DFT results

Compound; Space group; System; Theory; Result
intermetallic KTl; P6₃/mmc; negative charge carriers (e⁻); HSE06+SOC; "thermoelectric power at 300 K and a carrier density of 1e+18 cm⁻³ 19 uV/K; thermoelectric power at 300 K and a carrier density of 1e+19 cm⁻³ -52 uV/K; thermoelectric power at 300 K and a carrier density of 1e+20 cm⁻³ -78 uV/K; thermoelectric power at 300 K and a carrier density of 1e+21 cm⁻³ -60 uV/K"
Hf6CN2; P-31m; (10-10) surface, ending in Hf2N over Hf2C; r2SCAN; surface formation energy 2.3 J/m2
In₂TiO₅ (indium titanium oxide); Cmcm; neutral O self-interstitial, 48-atom cell; HSEsol; "calculated max. energy gap near E_F 4.157 eV; calculated highest occupied to lowest unoccupied eigenvalue gap 4.157 eV"
W₂MoSe₂S₄; P6̄m2; Mn-on-W substitution, in the growth that favours it most; r2SCAN+rVV10 with HSE06 band edges; "formation energy E_f of the defect with charge +1 for a Fermi level at the top of the valence band 1.79 eV; formation energy E_f of the defect with charge 0 for a Fermi level at the top of the valence band 1.90 eV; formation energy E_f of the defect with charge -1 for a Fermi level at the top of the valence band 2.82 eV"
C₆H₆ClN; Pnma; -; r2SCAN+rVV10; "electron effective mass m_e* along the b direction 0.85 m₀; conduction-band effective mass along a 1.0 m₀; electron mass parallel to the c-axis 1.1 m₀"
Mg2ZnCrN4; I-42m; -; r2SCAN; bulk modulus B_0 146 GPa
intermetallic CeCuGa₃; I4mm; -; r2SCAN; "volume-normalised absorption cross-section of a small spherical particle in water over 400–700 nm 13 μm²/μm³; volume-normalised absorption cross-section of a small spherical particle in water over 700–1350 nm 4.9 μm²/μm³"
Ti3WN5; Cmmm; -; r2SCAN; "density 7.23 g/cc; cohesive energy of the solid 6.47 eV atom⁻¹; D(E_F) 0.31 per eV per atom"
ordered Sn₀.₄Si₀.₆; R3̄m; -; LDA; electronic density of states near the Fermi level (within about 0.2 eV) 0.031 states/eV per atom
1T-NbTe₂; -; -; r2SCAN+rVV10; E_form -0.5 eV atom⁻¹
YPd2Al5; Immm; -; r2SCAN; "minimum palladium–aluminum bond distance d_min 2.43 Å; minimum yttrium–palladium bond distance d_min 3.15 Å"
MgIrCu2; P4/mmm; -; PBEsol; bulk resistivity at room temperature 9 μΩ-cm